Calculated properties

We ran r2SCAN meta-GGA on Sc6FeAs2 (space group P-62m) and found that its density is 4.39 g/cm³, its energy above competing phases is 23 meV/atom, its cohesive energy is 4.58 eV/atom and its states at Fermi level is 0.77 per eV per atom.

We ran r2SCAN meta-GGA on Mn<sub>3</sub>Ru<sub>4</sub>Ir<sub>9</sub> (space group R-3m, #166) and found that its density is 17.16 g/cm³, its energy above competing phases is 53 meV/atom, its cohesive energy is 6.34 eV/atom and its states at Fermi level is 0.70 per eV per atom.

We ran r²SCAN+rVV10 on NdBO3 (space group Pnma) and found that its density is 5.81 g/cm³ and its energy above competing phases is -83 meV/atom.

We ran r²SCAN+rVV10 on non-crystalline Ge<sub>6</sub>Te<sub>34</sub>Se<sub>60</sub> (at.%) (remark: a learned potential made the glass) and found that its density is 4.82 g/cm³.

When Ca4AsCl5 (space group Cmmm) is calculated with r2SCAN meta-GGA, the density is 2.47 g/cm³, the energy above competing phases is 31 meV/atom and the cohesive energy is 4.18 eV/atom.

We ran r2SCAN meta-GGA on Cu<sub>2</sub>CdO<sub>4</sub> (space group I4<sub>1</sub>/amd, #141) (remark: elastically unstable) and found that its density is 5.88 g/cm³.

When LiSr<sub>4</sub> (space group I4/mmm, #139) is calculated with r2SCAN meta-GGA, the density is 2.39 g/cm³ and the cohesive energy is 1.74 eV/atom.

When Zn<sub>5</sub>O<sub>4</sub> (space group R-3m, #166) is calculated with r2SCAN meta-GGA, the density is 6.71 g/cm³, the energy above competing phases is 157 meV/atom, the cohesive energy is 3.38 eV/atom and the states at Fermi level is 0.03 per eV per atom.

When Ni<sub>4</sub>Be<sub>3</sub>Si (space group R-3m, #166) is calculated with r2SCAN meta-GGA, the density is 6.49 g/cm³, the energy above competing phases is 8 meV/atom, the cohesive energy is 4.82 eV/atom and the states at Fermi level is 0.52 per eV per atom.

We ran r²SCAN+rVV10 on NaCaTmS3 (space group C2/m) and found that its density is 4.15 g/cm³ and its energy above competing phases is 6 meV/atom.

When CuSnOF<sub>7</sub> (space group P-1, #2) is calculated with r²SCAN+rVV10, the density is 4.39 g/cm³, the energy above competing phases is 33 meV/atom and the cohesive energy is 3.65 eV/atom.

When non-crystalline Sb<sub>46</sub>Te<sub>54</sub> (at.%) is calculated with r²SCAN+rVV10 (remark: a learned potential made the glass), the density is 5.89 g/cm³.

We ran HSE06 hybrid DFT on LuAl<sub>2</sub>GaN<sub>4</sub> (space group Cmmm, #65) and found that its density is 7.382 g/cm³, its mean distance to the nearest neighbour is 2.105 Å, its lattice constant a is 6.079 Å, its lattice constant b is 8.548 Å, its lattice constant c is 3.070 Å and its mean distance from the Lu site to its 6 nearest neighbours is 2.227 Å.

We ran DFT (PBEsol) on Sn<sub>7</sub>S<sub>3</sub>Se<sub>4</sub> (space group R3m, #160) and found that its density is 5.867 g/cm³, its mean distance to the nearest neighbour is 2.918 Å, its lattice constant a is 4.145 Å, its lattice constant c is 70.93 Å and its mean distance from the Sn site to its 6 nearest neighbours is 2.930 Å.

When TaPtTe<sub>3</sub> (space group P2<sub>1</sub>/m, #11) is calculated with r²SCAN+rVV10, the density is 9.29 g/cm³, the energy above competing phases is 46 meV/atom, the cohesive energy is 4.82 eV/atom and the states at Fermi level is 0.15 per eV per atom.

We ran r²SCAN+rVV10 on ScCoNi<sub>3</sub>As<sub>4</sub> (space group P3m1, #156) and found that its density is 7.01 g/cm³, its energy above competing phases is 142 meV/atom, its cohesive energy is 4.46 eV/atom and its states at Fermi level is 0.53 per eV per atom.